Calculated properties

We ran r2SCAN + spin-orbit coupling on n-type carriers in β-Ge<sub>3</sub>N<sub>4</sub> (space group No. 176) and found that its Seebeck coefficient S at T = 600 K and doping concentration 1e+18 cm⁻³ is -411 uV/K, its Seebeck coefficient S at T = 600 K and doping concentration 1e+19 cm⁻³ is -220 uV/K and its Seebeck coefficient S at T = 600 K and doping concentration 1e+20 cm⁻³ is -74 uV/K. We ran HSE06 + spin-orbit coupling on holes in AuAlTe2 (space group Ibam) and found that its Seebeck coefficient S at T = 600 K and doping concentration 1e+18 cm⁻³ is 482 uV/K, its Seebeck coefficient S at T = 600 K and doping concentration 1e+19 cm⁻³ is 287 uV/K, its Seebeck coefficient S at T = 600 K and doping concentration 1e+20 cm⁻³ is 121 uV/K and its Seebeck coefficient S at T = 600 K and doping concentration 1e+21 cm⁻³ is 48 uV/K. When electrons in BaSc2Si3O10 (space group P21/m) is calculated with r2SCAN + spin-orbit coupling (remark: The electrons are so heavy that they may hop rather than move in bands, which the calculation assumes), the Seebeck coefficient S at T = 600 K and doping concentration 1e+18 cm⁻³ is -852 uV/K, the Seebeck coefficient S at T = 600 K and doping concentration 1e+19 cm⁻³ is -654 uV/K, the Seebeck coefficient S at T = 600 K and doping concentration 1e+20 cm⁻³ is -455 uV/K and the Seebeck coefficient S at T = 600 K and doping concentration 1e+21 cm⁻³ is -256 uV/K. When valence-band holes in PbO<sub>2</sub> (space group No. 62) is calculated with r2SCAN + spin-orbit coupling (remark: The undoped crystal's own electrons and holes change the coefficient by 10 μV/K or more up to 10²¹ per cm³ at 300 K, up to 10²¹ at 600 K and up to 10²¹ at 900 K, and the second set's often at heavier doping and lower temperature too. Those values, of which some even have their sign reversed, hang on the overlap, and on giving electrons and holes the same relaxation time. r2SCAN can close a real gap), the Seebeck coefficient S at T = 600 K and doping concentration 1e+18 cm⁻³ is -52 uV/K, the Seebeck coefficient S at T = 600 K and doping concentration 1e+19 cm⁻³ is -49 uV/K, the Seebeck coefficient S at T = 600 K and doping concentration 1e+20 cm⁻³ is -19 uV/K and the Seebeck coefficient S at T = 600 K and doping concentration 1e+21 cm⁻³ is 155 uV/K. When n-type carriers in Bi<sub>3</sub>AsTe<sub>3</sub> (space group No. 11) is calculated with r2SCAN + spin-orbit coupling (remark: The undoped crystal's own electrons and holes change the coefficient by 10 μV/K or more up to 10²⁰ per cm³ at 300 K, up to 10²⁰ at 600 K and up to 10²⁰ at 900 K, and the second set's often at heavier doping and lower temperature too. Those values hang on the overlap, and on giving electrons and holes the same relaxation time. r2SCAN can close a real gap. HSE06 gives these bands no gap), the Seebeck coefficient S at T = 600 K and doping concentration 1e+18 cm⁻³ is -96 uV/K, the Seebeck coefficient S at T = 600 K and doping concentration 1e+19 cm⁻³ is -99 uV/K, the Seebeck coefficient S at T = 600 K and doping concentration 1e+20 cm⁻³ is -114 uV/K and the Seebeck coefficient S at T = 600 K and doping concentration 1e+21 cm⁻³ is -77 uV/K. When n-type carriers in Ba<sub>3</sub>Te<sub>2</sub>Se (space group No. 164) is calculated with r2SCAN + spin-orbit coupling, the Seebeck coefficient S at T = 600 K and doping concentration 1e+18 cm⁻³ is -583 uV/K, the Seebeck coefficient S at T = 600 K and doping concentration 1e+19 cm⁻³ is -385 uV/K, the Seebeck coefficient S at T = 600 K and doping concentration 1e+20 cm⁻³ is -197 uV/K and the Seebeck coefficient S at T = 600 K and doping concentration 1e+21 cm⁻³ is -57 uV/K. When valence-band holes in ScAlCO (space group No. 186) is calculated with HSE06 + spin-orbit coupling, the Seebeck coefficient S at T = 600 K and doping concentration 1e+18 cm⁻³ is 664 uV/K, the Seebeck coefficient S at T = 600 K and doping concentration 1e+19 cm⁻³ is 466 uV/K, the Seebeck coefficient S at T = 600 K and doping concentration 1e+20 cm⁻³ is 272 uV/K and the Seebeck coefficient S at T = 600 K and doping concentration 1e+21 cm⁻³ is 108 uV/K. We ran r2SCAN + spin-orbit coupling on valence-band holes in MgBe<sub>2</sub>N<sub>2</sub> (space group No. 164) and found that its Seebeck coefficient S at T = 600 K and doping concentration 1e+18 cm⁻³ is 695 uV/K, its Seebeck coefficient S at T = 600 K and doping concentration 1e+19 cm⁻³ is 497 uV/K, its Seebeck coefficient S at T = 600 K and doping concentration 1e+20 cm⁻³ is 301 uV/K and its Seebeck coefficient S at T = 600 K and doping concentration 1e+21 cm⁻³ is 127 uV/K.